Calculated properties

| formula | space group | theory | result |
|---|---|---|---|
| UCuP2 | I4/mmm, no. 139 | OFR2 | net moment 1.76 μB/formula unit |
| V7S13 | P1, no. 1 | r2SCAN meta-GGA | net magnetic moment 9.0 μB per formula unit |